DFT results

barite-type MnBaO₄; r2SCAN+rVV10; G 18 GPa; Young's modulus 49 GPa
tetragonal Sc₂Li₃ (#139); r2SCAN, from the Fermi surface; average plasma frequency 2.72 eV
tetragonal IrRb₂BrCl₅ (#107); r2SCAN+rVV10; size of the Br NMR quadrupolar coupling CQ 318 MHz; max. NQR freq. (Br) 159 MHz
LaLuₓSc₁₋ₓO₃ (x = 0.125) (#62), random-alloy phase; r²SCAN; mean nearest-neighbor Lu–O bond distance 2.18 Å; mean nearest-neighbor Sc–O bond distance 2.11 Å
orthorhombic HgNaPO₄ (#63), free holes; r2SCAN with spin–orbit coupling; absolute Seebeck coefficient S(T = 300 K) at doping level N = 1e+18 cm⁻³ 705 μV K⁻¹; absolute Seebeck coefficient S(T = 300 K) at doping level N = 1e+19 cm⁻³ 507 μV K⁻¹; absolute Seebeck coefficient S(T = 300 K) at doping level N = 1e+20 cm⁻³ 315 μV K⁻¹; absolute Seebeck coefficient S(T = 300 K) at doping level N = 1e+21 cm⁻³ 150 μV K⁻¹
PrCd(110) on Ag₂F(101̄0); r2SCAN+rVV10; ideal work of separation (W_sep) 3.10 J/m²; closest atomic contact across the interface 2.25 Å; ΔΦ (PrCd relative to Ag₂F) -1.58 eV
monoclinic HgTl₂TeSe (#11); r2SCAN+rVV10; mean atomic volume 31.1 Å3/atom
cubic PtRuZrSc (#216), (001) plane strained biaxially by -1%; PET-OMat-S (machine-learned potential); lowest Γ-point phonon frequency excluding acoustic modes (imaginary reported as negative) 97.60 cm⁻¹
Ta₅As₄/c-BN(001) stack; r2SCAN with HSE06 band edges (remark: this method failed its lab check); Schottky barrier Φn 3.22 eV; Schottky barrier Φp 2.56 eV
orthorhombic Ni₄Sr₃As₄ (#71); r²SCAN; mean atomic volume 19.4 Å3/atom
tetragonal GaAg₂BaGe (#107); GGA-PBEsol; mean atomic volume 22.3 Å3/atom
Sc2ZnIn2 (Amm2); r²SCAN; L* value 75; CIELAB a* 0.00; CIELAB b* (+ yellow, − blue) 1; C*ab 1